Bi2Sn3Te2S4 (space group R-3m), holes
functional: HSE06 with spin–orbit coupling
Seebeck coefficient (1e+18 cm⁻³ doping, 600 K): 33 μV K⁻¹
Seebeck coefficient (1e+19 cm⁻³ doping, 600 K): 189 μV K⁻¹
Seebeck coefficient (1e+20 cm⁻³ doping, 600 K): 209 μV K⁻¹
Seebeck coefficient (1e+21 cm⁻³ doping, 600 K): 52 μV K⁻¹

Li₂AuTl (space group F4̄3m, No. 216), electrons as charge carriers
functional: HSE06 with spin–orbit coupling
Seebeck coefficient (1e+18 cm⁻³ doping, 600 K): 0 μV K⁻¹
Seebeck coefficient (1e+19 cm⁻³ doping, 600 K): 0 μV K⁻¹
Seebeck coefficient (1e+20 cm⁻³ doping, 600 K): 0 μV K⁻¹
Seebeck coefficient (1e+21 cm⁻³ doping, 600 K): 0 μV K⁻¹